Calculated properties

formula & space group & system & theory & remark & result \\
\hline
Ta$_{2}$CrO$_{5}$N & Cm, monoclinic & - & HSE06 & - & computed band gap 3.21 eV \\
TlSrLaBr6 & P-31c & - & r2SCAN+rVV10 & - & energy above the convex hull 88 meV atom⁻¹; cohesion energy 3.90 eV atom⁻¹; theoretical density 4.31 g/cm^3; formation energy with SOC -1.946 eV atom⁻¹ \\
TaSbO5 & C2/c & electrons & HSE06 with spin–orbit coupling & - & S (900 K, doping 1e+18 cm⁻³) -664 μV K⁻¹; S (900 K, doping 1e+19 cm⁻³) -466 μV K⁻¹; S (900 K, doping 1e+20 cm⁻³) -273 μV K⁻¹; S (900 K, doping 1e+21 cm⁻³) -114 μV K⁻¹ \\
InAu$_{4}$Pd & C2/m, monoclinic & - & r2SCAN & - & worst-axis resistivity scaling figure of merit ρ$_{0}$ × λ 13.6 ×10⁻¹⁶ Ω m² \\
melt-quenched amorphous Ge–Sb–Se (22 at.% Ge, 22 at.% Sb and 56 at.% Se) & - & - & r2SCAN with HSE06's shift & a learned potential made the glass & refractive index at 1550 nm 3.232 \\
MgAg6Zn2 & C2/c & - & r2SCAN & - & Ag 4d PDOS at E$_{F}$ (states/eV/Ag atom) 0.035; Zn 3d PDOS at E$_{F}$ (states/eV/Zn atom) 0.004 \\
LaHPo & P-6m2 & V on La's site, in the growth that favours it most & r2SCAN with HSE06 band edges & - & defect formation energy ΔH$_{D}$,q (q = +3, E$_{F}$ = E$_{V}$) 2.42 eV; defect formation energy ΔH$_{D}$,q (q = +2, E$_{F}$ = E$_{V}$) 2.00 eV; defect formation energy ΔH$_{D}$,q (q = +1, E$_{F}$ = E$_{V}$) 1.76 eV; defect formation energy ΔH$_{D}$,q (q = 0, E$_{F}$ = E$_{V}$) 3.41 eV; defect formation energy ΔH$_{D}$,q (q = -1, E$_{F}$ = E$_{V}$) 4.70 eV; defect formation energy ΔH$_{D}$,q (q = -2, E$_{F}$ = E$_{V}$) 7.09 eV \\
AlGaPd$_{2}$Mg$_{4}$ & P$\bar{6}$, hexagonal & - & PET-MAD-S 1.6 (machine-learned potential) & - & volume per atom 17.9 Å³/atom \\
Sr$_{4}$NaB$_{3}$N$_{6}$ & Im$\bar{3}$m, cubic & - & r2SCAN & - & r2SCAN E$_{g}$ w/o SOC 2.48 eV \\
V$_{0.5}$Ti$_{0.5}$N & Fm$\bar{3}$m, cubic & chemically disordered alloy & r2SCAN & - & formation energy from the elements -1.60 eV atom⁻¹ \\
C15 Co$_{2}$Zr(111) surface & Fd$\bar{3}$m, cubic & top layer a half-occupied layer of Zr, then Co & r2SCAN & - & work function 3.96 eV \\
Al$_{2}$GaScN$_{4}$ & Cmmm, orthorhombic & at 16 GPa & PBEsol & - & computed minimum direct band gap 2.188 eV \\